First-principles data

Calculations on H1 In2 Zr6 (space group #225) with r2SCAN yield an average partial charge on zirconium by Bader partitioning of 0.62 e, an average partial charge on indium by Bader partitioning of -1.47 e and an average partial charge on hydrogen by Bader partitioning of -0.81 e.
With r2SCAN, we obtain for Cr2 Ga1 Mn3 (space group #123) an average partial charge on chromium by Bader partitioning of 0.18 e, an average partial charge on manganese by Bader partitioning of 0.05 e and an average partial charge on gallium by Bader partitioning of -0.52 e.
Calculations on Cr1 O4 Ta1 (space group #14) with r2SCAN+U yield an average partial charge on chromium by Bader partitioning of 1.92 e, an average partial charge on tantalum by Bader partitioning of 3.06 e and an average partial charge on oxygen by Bader partitioning of -1.25 e.
Calculations on Cs2YNpO6 (space group R-3m) with r2SCAN yield an average partial charge on cesium by Bader partitioning of 0.86 e, an average partial charge on yttrium by Bader partitioning of 2.22 e, an average partial charge on neptunium by Bader partitioning of 2.88 e and an average partial charge on oxygen by Bader partitioning of -1.14 e.
Calculations on Ba4Sn5Ge2 (space group P2/m) with r2SCAN yield an average partial charge on barium by Bader partitioning of 1.22 e, an average partial charge on tin by Bader partitioning of -0.66 e and an average partial charge on germanium by Bader partitioning of -0.79 e.
With r2SCAN+rVV10, we obtain for As2 Cs2 Ni1 (space group #63) an average partial charge on cesium by Bader partitioning of 0.71 e, an average partial charge on nickel by Bader partitioning of 0.01 e and an average partial charge on arsenic by Bader partitioning of -0.71 e.
Calculations on H6 Na1 Sr2 Tc1 (space group #225) with r2SCAN yield an average partial charge on sodium by Bader partitioning of 0.81 e, an average partial charge on strontium by Bader partitioning of 1.45 e, an average partial charge on technetium by Bader partitioning of 0.15 e and an average partial charge on hydrogen by Bader partitioning of -0.64 e.
With r2SCAN, we obtain for CaCu8Sb4 (space group I4/m) an average partial charge on calcium by Bader partitioning of 1.43 e, an average partial charge on copper by Bader partitioning of 0.04 e and an average partial charge on antimony by Bader partitioning of -0.43 e.
Calculations on Ca2La3Si3O13 (space group P63/m) with r2SCAN yield an average partial charge on calcium by Bader partitioning of 1.65 e, an average partial charge on lanthanum by Bader partitioning of 2.24 e, an average partial charge on silicon by Bader partitioning of 3.30 e and an average partial charge on oxygen by Bader partitioning of -1.53 e.
With r2SCAN, we obtain for Ag3 Ba4 Cu1 (space group #25) an average partial charge on barium by Bader partitioning of 1.08 e, an average partial charge on copper by Bader partitioning of -0.99 e and an average partial charge on silver by Bader partitioning of -1.11 e.
Calculations on Cu3 Ni4 O12 Zn1 (space group #204) with r2SCAN+U yield an average partial charge on copper by Bader partitioning of 1.31 e, an average partial charge on zinc by Bader partitioning of 1.42 e, an average partial charge on nickel by Bader partitioning of 1.52 e and an average partial charge on oxygen by Bader partitioning of -0.95 e.
With r2SCAN, we obtain for Ba2Ca3Pt2 (space group C2/m) an average partial charge on barium by Bader partitioning of 0.88 e, an average partial charge on calcium by Bader partitioning of 0.98 e and an average partial charge on platinum by Bader partitioning of -2.34 e.